DFT results

We ran r2SCAN on BiRuTe (P2_1/c, No. 14) (temperature: 300 K) and found that its median MFP of heat-carrying phonons is 120 nm, its median velocity of the phonons responsible for heat conduction is 2.3 km/s and its τ_median of heat-conducting phonons is 45 ps. When Sc2TiZnN (P4/mmm, No. 123) (-1.5% uniaxial strain parallel to [001]) is calculated with vdW-DF-C09, the density of states within about 0.2 eV of the Fermi energy is 0.536 states/eV per atom. We ran r²SCAN+U on CsIn2PuCl6 (C2) and found that its Pu 5f orbital occupancy per atom is 5.2, its centroid of the occupied Pu 5f PDOS (E_VBM = 0) is -0.55 eV, its Cl 3p orbital occupancy per atom is 5.4 and its centroid of the occupied Cl 3p PDOS (E_VBM = 0) is -2.72 eV. When C18H16MnN5O4 (P-1) is calculated with r²SCAN with spin–orbit coupling, the Mn orbital magnetic moment (spin quantization axis along [−0.93 1 −0.13]) is -0.019 Bohr magnetons. When In2Al5As4Bi3 (R3m, No. 160) is calculated with PBEsol, the heat of formation is -0.11 eV per atom. When Ge (diamond, Fd-3m) is measured, the thermal conductivity is 60.2 W/(m K) (300 K). We ran PET-OMat-S (machine-learned potential) on Ge (Cmcm, No. 63) and found that its directionally averaged lattice thermal conductivity κL at room temperature is 18.06 W m-1 K-1 and its mean κ_lat of the monoisotopic crystal at room temperature is 19.34 W m-1 K-1. We ran r2SCAN on Ta3Mo8 (C2/m, No. 12) and found that its cell length a is 13.15 Å, its unit cell dimension b is 4.502 Å, its c-axis length is 6.956 Å, its mass density is 12.22 g/cc, its mean distance to the closest neighbouring atom is 2.720 Å and its angle between the a and c axes of the conventional cell is 120.2 deg. We ran r²SCAN+rVV10 on SrAgScTe3 (Cmcm, No. 63) and found that its pressure coefficient of the band gap dE_g/dP is -39.8 meV/GPa, its theoretical band-gap deformation potential dE_g/d ln V is 1.77 eV, its theoretical slope of the minimum direct gap vs. ln(V/V0) is 1.32 eV and its K is 44.4 GPa. We ran r²SCAN+rVV10 on Pt3GaO8 (R-3m, No. 166) and found that its average Pt vibrational frequency ωav is 196 cm^-1, its average Ga vibrational frequency ωav is 189 cm^-1 and its average O vibrational frequency ωav is 497 cm^-1. In the lab, MoRh2 (ε, hexagonal, P63/mmc) shows a band gap of 0 eV (a metal, no gap). We ran WC on MoRh2 (Immm) and found that its theoretical bandgap is 0.00 eV. When SrTaON2 (C2/m, No. 12) is calculated with r2SCAN, the ⟨q_Bader⟩(Sr) is 1.57 e, the ⟨q_Bader⟩(Ta) is 2.60 e, the ⟨q_Bader⟩(O) is -1.33 e and the ⟨q_Bader⟩(N) is -1.42 e. When Sr2In2Al (C2/m, No. 12) is calculated with MACE-MPA-0 (machine-learned potential), the bulk modulus is 31 GPa. When interstitial H in beta-Mg2V2O7 is calculated with r²SCAN with HSE06 band edges (remark: further charges may be stable), the free-to-bound emission linewidth at room temperature (hole capture in charge state 0) is 0.74 eV. When S vacancy in Cu6Zn3As4S12 (R3) (site 9b at 0.19 0.13 0.75) is calculated with HSE06 (remark: further charges may be stable), the (0/+) level relative to the valence band maximum is 0.46 eV and the (0/+) level's depth below the conduction band minimum is 1.18 eV. We ran r2SCAN on half-Heusler ZrIrSb and found that its energy separation ΔE to the next valence band is 0.00 eV. When Ir2Zn2Ga (P4/mbm, No. 127) is calculated with r2SCAN, the Zn-site Vzz is 6.50 ×10²¹ V/m², the ηQ(Zn) is 0.81, the abs(CQ) for Zn is 19.2 MHz, the max. NQR freq. (Zn) is 5.23 MHz, the Ga-site Vzz is 20.5 ×10²¹ V/m² and the ηQ(Ga) is 0.00. When MgBeZn2O4 (I-42m, No. 121) is calculated with MS0, the theoretical bandgap is 2.62 eV. When NiPt4Cu (P4/mmm, No. 123) is calculated with r2SCAN, the worst-axis ρ0λ is 9.85 ×10⁻¹⁶ Ω m² and the transport spin polarisation is 18 %. We ran r2SCAN on InGa2Sc3N6 (Amm2, No. 38) ((001)-plane biaxial strain: -2%) and found that its volume is 12.6 Å3/atom. We ran SG4 on rock-salt PbTe (Fm-3m, No. 225) (+3.6% uniaxial strain parallel to [111]) and found that its E_strain is 5.157 meV per atom and its uniaxial stress (+ tensile, − compressive) is 1.436 GPa. When Y2C3N6 (C2/m) (+2.4% biaxial strain in the (001) plane) is calculated with r2SCAN, the low-frequency dielectric constant is 11.2. We ran r2SCAN on TaTiW2 (Fm-3m, No. 225) and found that its volume is 16.4 Å3/atom. When NiPd5Ga2 (Pbam, No. 55) is calculated with r2SCAN, the site-projected magnetic moment of Ni is 1.01 Bohr magnetons. When MnRhTe (F-43m, No. 216) is calculated with SOGGA, the elastic stiffness constant C12 is 120.1 GPa, the elastic stiffness constant C44 is 35.50 GPa, the largest on-site spin moment is 3.716 Bohr magnetons, the VRH Poisson's ratio is 0.399, the longitudinal wave speed cL in a polycrystal is 4.487 km/s and the vt (polycrystal) is 1.841 km/s. When Sb2S3(100)/BaMoO4(001) is calculated with r²SCAN+rVV10, the interfacial work of separation is 0.29 J m-2, the shortest interatomic distance across the interface is 2.75 Å and the interfacial dipole shift is 0.20 eV. When half-Heusler HfIrSb is calculated with HSE06, the theoretical minimum direct band gap is 1.66 eV, the theoretical band gap in the presence of spin-orbit coupling is 1.51 eV and the theoretical min. direct gap (incl. SOC) is 1.51 eV. We ran r2SCAN on Cl substituting for S (site 1 of 3) in a sheet of InAlS3 (1 in 24) and found that its cell length a is 3.779 Å, its unit cell dimension b is 6.221 Å, its distance between the outermost atomic planes is 7.210 Å, its avg. dopant–NN distance is 2.205 Å and its change in the in-plane area per atom is 1.215 %. We ran r2SCAN on K3YF6 (P21/c) and found that its modulus of rigidity is 14 GPa and its Young's modulus is 37 GPa. We ran r²SCAN with spin–orbit coupling on p-type conduction in C7H6CuIN4 (C2, No. 5) (remark: The undoped crystal's own electrons and holes change the coefficient by 10 μV/K or more up to 10¹⁸ per cm³ at 900 K, and the second set's often at heavier doping and lower temperature too. Those values hang on the gap, and on giving electrons and holes the same relaxation time. r2SCAN usually makes a gap too narrow. HSE06 gives these bands a gap of 2.79 eV; The holes are so heavy that they may hop rather than move in bands, which the calculation assumes) and found that its peak relaxation-time-normalized power factor at room temperature is 3.4 ×10¹⁰ W/(m K² s), its peak relaxation-time-normalized power factor at 600 K is 3.1 ×10¹⁰ W/(m K² s) and its peak relaxation-time-normalized power factor at 900 K is 2.8 ×10¹⁰ W/(m K² s). When AgNbF6 (P42/mcm) is calculated with PBEsol, the mass density is 4.45 g/cc and the decomposition energy (negative if stable) is 11 meV per atom. We ran r²SCAN with HSE06 band edges on a missing Ba atom in Ba3Y2O6 (I4/mmm, No. 139) (Wyckoff 4e, x = 0, y = 0, z = 0.18) (remark: further charges may be stable) and found that its number of unpaired electrons (q = -1) is 1 and its number of unpaired electrons (q = -2) is 0.00. We ran PBEsol on BaCdBiF (P4/nmm, No. 129) (remark: without LO-TO splitting) and found that its highest optical phonon frequency at Γ is 208 cm^-1.